DFT results

Q: What does DFT (r2SCAN) give for BaSrB4C4 (I422)?
A: The volume of the conventional unit cell is 253.4 Å³, the number of atoms in the cell is 20 and the volume per atom is 12.67 Å³.